At the HSE06 level, monoclinic TlBrF [No. 6] shows a calculated band gap of 2.69 eV. At the MS2 level, tetragonal ordered W0.75Mo0.25O3 [No. 107] (P = 9 GPa) (remark: doubtful) shows a conduction-band effective mass of 0.24 m_e. According to r2SCAN with HSE06 band edges, O_S in antifluorite Na2S has a photoluminescence linewidth at room temperature for recombination of a conduction-band electron with the defect in charge state +1 of 0.53 eV. At the HSE06 level, Hf2AlN [R-3m] shows an enthalpy of formation of -1.06 eV/atom. At the r²SCAN level, tetragonal CeBiOSe2 [No. 129] shows an avg. Bader vol. (Ce) of 19.0 Å3, an avg. Bader vol. (Bi) of 24.6 Å3, an avg. Bader vol. (O) of 12.6 Å3 and an avg. Bader vol. (Se) of 32.8 Å3. At the r²SCAN level, lithium niobate-type ZnGeO3 (remark: without LO-TO splitting) shows a highest Γ-point phonon frequency of 751 cm-1. At the r²SCAN level, KBi2CuS4 [Cmc21] shows an elastic tensor component C44 of 16.8 GPa, an elastic tensor component C55 of 17.3 GPa and an elastic tensor component C66 of 26.4 GPa. According to r²SCAN, orthorhombic La3Pd2Pt2Ge4 [No. 71] has a ρλ figure of merit along the worst transport axis of 28.4 ×10⁻¹⁶ Ω m². At the r²SCAN level, tetragonal Co2Pt3Zn [No. 123] shows a minimum cobalt–platinum bond distance d_min of 2.64 Å and a minimum platinum–zinc bond distance d_min of 2.68 Å. At the r2SCAN+rVV10 level, tetragonal In2ZrBr6 [No. 128] shows a Vzz at the In nucleus of 3.50 ×10²¹ V/m², an EFG asymmetry parameter η at the In site of 0.60, a magnitude of the In quadrupole coupling constant of 65.3 MHz, an In NQR frequency ν_NQR (highest line) of 10.6 MHz, a Vzz at the Zr nucleus of 1.46 ×10²¹ V/m² and an EFG asymmetry parameter η at the Zr site of 0.00. According to r2SCAN+rVV10, monoclinic CsMnSe2 [No. 15] has an elastic tensor component C44 of 4.8 GPa, an elastic tensor component C55 of 11.4 GPa, an elastic tensor component C66 of 4.8 GPa, an elastic tensor component C15 of -5.4 GPa, an elastic tensor component C25 of 0.1 GPa and an elastic tensor component C35 of -4.6 GPa. According to r²SCAN, BaAu2Al2 [I4/mmm] has an enthalpy of formation of -0.58 eV/atom.